Computed values

r2SCAN run on W4FeSi2B (I4/mcm) finished: unit-cell volume = 412.2 Å³, number of formula units Z = 4
r²SCAN+D3(BJ) run on Be6SeS5 (P31m) finished: unit cell volume = 192.8 Å³, number of atoms in the cell = 12, volume per atom = 16.07 Å³